Calculated properties

DFT (PBE) gives cubic BaCd2Sr (space group Fm-3m) (wavelength: 633, thickness: 10) a chroma √(a*² + b*²) of 16, a solar absorptance α_s (flat surface) of 34 %, a daylight transmittance at a film thickness of 10 nm of 41 %, a bandwidth of hyperbolic dispersion of 0.00 eV and a difference in reflectivity between polarization directions at a wavelength of 633 nm of 0 points. DFT (PBEsol) predicts that LiNiSn (space group R-3m) (wavelength: 633, thickness: 10) has a chroma √(a*² + b*²) of 9, a solar absorptance α_s (flat surface) of 37 %, a daylight transmittance at a film thickness of 10 nm of 34 %, a bandwidth of hyperbolic dispersion of 0.00 eV, a difference in reflectivity between polarization directions at a wavelength of 633 nm of 14 points and a spectrally averaged (400–700 nm) volume-normalised absorption of a small nanosphere in water of 23.5 μm² per μm³. DFT (PBEsol) gives Sc2Rh4IrP2 (space group P4/mmm) (wavelength: 450, thickness: 10) a chroma √(a*² + b*²) of 3, a solar absorptance α_s (flat surface) of 40 %, a daylight transmittance at a film thickness of 10 nm of 19 %, a bandwidth of hyperbolic dispersion of 0.00 eV and a difference in reflectivity between polarization directions at a wavelength of 450 nm of 3 points. DFT (PBEsol) predicts that ScTiSi (space group P4/nmm) (wavelength: 633, thickness: 10) has a chroma √(a*² + b*²) of 3, a solar absorptance α_s (flat surface) of 46 %, a daylight transmittance at a film thickness of 10 nm of 22 %, a bandwidth of hyperbolic dispersion of 0.00 eV, a difference in reflectivity between polarization directions at a wavelength of 633 nm of 1 points and a spectrally averaged (400–700 nm) volume-normalised absorption of a small nanosphere in water of 15.7 μm² per μm³.